Simulation summary

Crystal	Symmetry	Functional	Result
Y3SiTe2	C2/c	r2SCAN+rVV10	orbital-resolved DOS at EF for Y 4d (eV⁻¹ per Y atom) 0.52; orbital-resolved DOS at EF for Si 3p (eV⁻¹ per Si atom) 0.096; orbital-resolved DOS at EF for Te 5s (eV⁻¹ per Te atom) 0.003; orbital-resolved DOS at EF for Te 5p (eV⁻¹ per Te atom) 0.057
Ba2 Ge2 Zn1	C2/m	r2SCAN	orbital-resolved DOS at EF for Ba 5d (eV⁻¹ per Ba atom) 0.62; orbital-resolved DOS at EF for Zn 3d (eV⁻¹ per Zn atom) 0.006; orbital-resolved DOS at EF for Ge 4s (eV⁻¹ per Ge atom) 0.024; orbital-resolved DOS at EF for Ge 4p (eV⁻¹ per Ge atom) 0.24
Sc1 Zr3	Pmm2	r2SCAN	orbital-resolved DOS at EF for Sc 3d (eV⁻¹ per Sc atom) 0.46; orbital-resolved DOS at EF for Zr 4d (eV⁻¹ per Zr atom) 0.69
Au2 Mg4 Sr1	P4₂/mnm	r2SCAN	orbital-resolved DOS at EF for Sr 4d (eV⁻¹ per Sr atom) 0.70; orbital-resolved DOS at EF for Au 5d (eV⁻¹ per Au atom) 0.039
Al1 In3 Y4	P4/mmm	r2SCAN	orbital-resolved DOS at EF for Y 4d (eV⁻¹ per Y atom) 0.58; orbital-resolved DOS at EF for In 5s (eV⁻¹ per In atom) 0.049; orbital-resolved DOS at EF for In 5p (eV⁻¹ per In atom) 0.17; orbital-resolved DOS at EF for Al 3p (eV⁻¹ per Al atom) 0.15
Co1 Fe1 Ge2 La1	I4̄m2	r2SCAN	orbital-resolved DOS at EF for La 5d (eV⁻¹ per La atom) 0.39; orbital-resolved DOS at EF for La 4f (eV⁻¹ per La atom) 0.051; orbital-resolved DOS at EF for Fe 3d (eV⁻¹ per Fe atom) 1.02; orbital-resolved DOS at EF for Co 3d (eV⁻¹ per Co atom) 0.65; orbital-resolved DOS at EF for Ge 4s (eV⁻¹ per Ge atom) 0.022; orbital-resolved DOS at EF for Ge 4p (eV⁻¹ per Ge atom) 0.13
Sr3GaO	Pm-3m	r2SCAN+rVV10	orbital-resolved DOS at EF for Sr 4d (eV⁻¹ per Sr atom) 0.35; orbital-resolved DOS at EF for Ga 4s (eV⁻¹ per Ga atom) 0.008; orbital-resolved DOS at EF for Ga 4p (eV⁻¹ per Ga atom) 0.99; orbital-resolved DOS at EF for O 2p (eV⁻¹ per O atom) 0.004
Ba2Mg6CuZn	Fm-3m	r2SCAN	orbital-resolved DOS at EF for Ba 5d (eV⁻¹ per Ba atom) 0.71; orbital-resolved DOS at EF for Cu 3d (eV⁻¹ per Cu atom) 0.047; orbital-resolved DOS at EF for Zn 3d (eV⁻¹ per Zn atom) 0.005
Y2Ni4CuAs3	P-4m2	r2SCAN	orbital-resolved DOS at EF for Y 4d (eV⁻¹ per Y atom) 0.56; orbital-resolved DOS at EF for Ni 3d (eV⁻¹ per Ni atom) 0.56; orbital-resolved DOS at EF for Cu 3d (eV⁻¹ per Cu atom) 0.13; orbital-resolved DOS at EF for As 4s (eV⁻¹ per As atom) 0.020; orbital-resolved DOS at EF for As 4p (eV⁻¹ per As atom) 0.27
La6 Mg2 Y1	Fmmm	r2SCAN	orbital-resolved DOS at EF for La 5d (eV⁻¹ per La atom) 1.22; orbital-resolved DOS at EF for La 4f (eV⁻¹ per La atom) 0.13; orbital-resolved DOS at EF for Y 4d (eV⁻¹ per Y atom) 1.70
Ga3 La2 Ni2	C2/m	r2SCAN	orbital-resolved DOS at EF for La 5d (eV⁻¹ per La atom) 0.98; orbital-resolved DOS at EF for La 4f (eV⁻¹ per La atom) 0.10; orbital-resolved DOS at EF for Ni 3d (eV⁻¹ per Ni atom) 0.47; orbital-resolved DOS at EF for Ga 4s (eV⁻¹ per Ga atom) 0.032; orbital-resolved DOS at EF for Ga 4p (eV⁻¹ per Ga atom) 0.35
Al4 Co5 Mn1	P4/mmm	r2SCAN	orbital-resolved DOS at EF for Mn 3d (eV⁻¹ per Mn atom) 0.40; orbital-resolved DOS at EF for Co 3d (eV⁻¹ per Co atom) 0.31; orbital-resolved DOS at EF for Al 3p (eV⁻¹ per Al atom) 0.089
Li4(O2)3	Cc	r2SCAN	orbital-resolved DOS at EF for O 2p (eV⁻¹ per O atom) 0.48
Ag2 Ca1 Sr1	Amm2	r2SCAN	orbital-resolved DOS at EF for Sr 4d (eV⁻¹ per Sr atom) 0.79; orbital-resolved DOS at EF for Ca 3d (eV⁻¹ per Ca atom) 0.55; orbital-resolved DOS at EF for Ag 4d (eV⁻¹ per Ag atom) 0.029
Au1 Ba5 Rh2	I4/mcm	r2SCAN	orbital-resolved DOS at EF for Ba 5d (eV⁻¹ per Ba atom) 0.79; orbital-resolved DOS at EF for Rh 4d (eV⁻¹ per Rh atom) 0.36; orbital-resolved DOS at EF for Au 5d (eV⁻¹ per Au atom) 0.033
HfTi5N5	C2/m	r2SCAN	orbital-resolved DOS at EF for Hf 5d (eV⁻¹ per Hf atom) 0.19; orbital-resolved DOS at EF for Ti 3d (eV⁻¹ per Ti atom) 0.94; orbital-resolved DOS at EF for N 2p (eV⁻¹ per N atom) 0.086
Na2 Ni1 O4 Rh1	P2/m	r2SCAN+U	orbital-resolved DOS at EF for Ni 3d (eV⁻¹ per Ni atom) 0.14; orbital-resolved DOS at EF for Rh 4d (eV⁻¹ per Rh atom) 1.37; orbital-resolved DOS at EF for O 2p (eV⁻¹ per O atom) 0.28
Au3 Ba2 In4 Pd1	P4̄m2	r2SCAN	orbital-resolved DOS at EF for Ba 5d (eV⁻¹ per Ba atom) 0.62; orbital-resolved DOS at EF for Pd 4d (eV⁻¹ per Pd atom) 0.19; orbital-resolved DOS at EF for Au 5d (eV⁻¹ per Au atom) 0.091; orbital-resolved DOS at EF for In 5s (eV⁻¹ per In atom) 0.063; orbital-resolved DOS at EF for In 5p (eV⁻¹ per In atom) 0.69
Al4 Cr1 La1	Pmma	r2SCAN	orbital-resolved DOS at EF for La 5d (eV⁻¹ per La atom) 0.28; orbital-resolved DOS at EF for La 4f (eV⁻¹ per La atom) 0.081; orbital-resolved DOS at EF for Cr 3d (eV⁻¹ per Cr atom) 0.56; orbital-resolved DOS at EF for Al 3p (eV⁻¹ per Al atom) 0.15
dititanium nitride (Ti₂N)	P3̄m1	r2SCAN	orbital-resolved DOS at EF for Ti 3d (eV⁻¹ per Ti atom) 0.98; orbital-resolved DOS at EF for N 2p (eV⁻¹ per N atom) 0.088
Ir1 Ni1 Ta1 V1	Pmmm	r2SCAN	orbital-resolved DOS at EF for Ta 5d (eV⁻¹ per Ta atom) 0.50; orbital-resolved DOS at EF for V 3d (eV⁻¹ per V atom) 0.93; orbital-resolved DOS at EF for Ni 3d (eV⁻¹ per Ni atom) 0.33; orbital-resolved DOS at EF for Ir 5d (eV⁻¹ per Ir atom) 0.27
Sc3Au	Immm	r2SCAN	orbital-resolved DOS at EF for Sc 3d (eV⁻¹ per Sc atom) 0.74; orbital-resolved DOS at EF for Au 5d (eV⁻¹ per Au atom) 0.077
Ba1 Cu1 Ga2 Ir1	P4/mmm	r2SCAN	orbital-resolved DOS at EF for Ba 5d (eV⁻¹ per Ba atom) 0.56; orbital-resolved DOS at EF for Ir 5d (eV⁻¹ per Ir atom) 0.32; orbital-resolved DOS at EF for Cu 3d (eV⁻¹ per Cu atom) 0.045; orbital-resolved DOS at EF for Ga 4s (eV⁻¹ per Ga atom) 0.021; orbital-resolved DOS at EF for Ga 4p (eV⁻¹ per Ga atom) 0.21
Ba1 Ga3 Pt2	Cmcm	r2SCAN	orbital-resolved DOS at EF for Ba 5d (eV⁻¹ per Ba atom) 0.41; orbital-resolved DOS at EF for Pt 5d (eV⁻¹ per Pt atom) 0.29; orbital-resolved DOS at EF for Ga 4s (eV⁻¹ per Ga atom) 0.029; orbital-resolved DOS at EF for Ga 4p (eV⁻¹ per Ga atom) 0.33
NbCr3Ga2C2	P3m1	r2SCAN	orbital-resolved DOS at EF for Nb 4d (eV⁻¹ per Nb atom) 0.54; orbital-resolved DOS at EF for Cr 3d (eV⁻¹ per Cr atom) 0.36; orbital-resolved DOS at EF for Ga 4s (eV⁻¹ per Ga atom) 0.014; orbital-resolved DOS at EF for Ga 4p (eV⁻¹ per Ga atom) 0.13; orbital-resolved DOS at EF for C 2p (eV⁻¹ per C atom) 0.074
Ir2 Ru1 Te6	C2/m	r2SCAN	orbital-resolved DOS at EF for Ru 4d (eV⁻¹ per Ru atom) 0.17; orbital-resolved DOS at EF for Ir 5d (eV⁻¹ per Ir atom) 0.14; orbital-resolved DOS at EF for Te 5s (eV⁻¹ per Te atom) 0.014; orbital-resolved DOS at EF for Te 5p (eV⁻¹ per Te atom) 0.12
Bi1 Ca2 Rh3	R3̄m	r2SCAN	orbital-resolved DOS at EF for Ca 3d (eV⁻¹ per Ca atom) 0.14; orbital-resolved DOS at EF for Rh 4d (eV⁻¹ per Rh atom) 0.68; orbital-resolved DOS at EF for Bi 6s (eV⁻¹ per Bi atom) 0.020; orbital-resolved DOS at EF for Bi 6p (eV⁻¹ per Bi atom) 0.33
In2 Ir1 Pd1	P4/mmm	r2SCAN	orbital-resolved DOS at EF for Ir 5d (eV⁻¹ per Ir atom) 0.63; orbital-resolved DOS at EF for Pd 4d (eV⁻¹ per Pd atom) 0.19; orbital-resolved DOS at EF for In 5s (eV⁻¹ per In atom) 0.040; orbital-resolved DOS at EF for In 5p (eV⁻¹ per In atom) 0.24
Sc6CuSe2	P-62m	r2SCAN	orbital-resolved DOS at EF for Sc 3d (eV⁻¹ per Sc atom) 1.23; orbital-resolved DOS at EF for Cu 3d (eV⁻¹ per Cu atom) 0.12; orbital-resolved DOS at EF for Se 4p (eV⁻¹ per Se atom) 0.044
TiZnInGa	Pmmm	r2SCAN	orbital-resolved DOS at EF for Ti 3d (eV⁻¹ per Ti atom) 0.82; orbital-resolved DOS at EF for Zn 3d (eV⁻¹ per Zn atom) 0.008; orbital-resolved DOS at EF for In 5s (eV⁻¹ per In atom) 0.010; orbital-resolved DOS at EF for In 5p (eV⁻¹ per In atom) 0.12; orbital-resolved DOS at EF for Ga 4s (eV⁻¹ per Ga atom) 0.013; orbital-resolved DOS at EF for Ga 4p (eV⁻¹ per Ga atom) 0.11
La2 Lu1 Si2	P4/mbm	r2SCAN	orbital-resolved DOS at EF for La 5d (eV⁻¹ per La atom) 0.87; orbital-resolved DOS at EF for La 4f (eV⁻¹ per La atom) 0.083; orbital-resolved DOS at EF for Lu 5d (eV⁻¹ per Lu atom) 1.06; orbital-resolved DOS at EF for Lu 4f (eV⁻¹ per Lu atom) 0.001; orbital-resolved DOS at EF for Si 3p (eV⁻¹ per Si atom) 0.21
Ni5Pd2Pt2	C2/m	r2SCAN	orbital-resolved DOS at EF for Ni 3d (eV⁻¹ per Ni atom) 1.38; orbital-resolved DOS at EF for Pd 4d (eV⁻¹ per Pd atom) 0.53; orbital-resolved DOS at EF for Pt 5d (eV⁻¹ per Pt atom) 0.54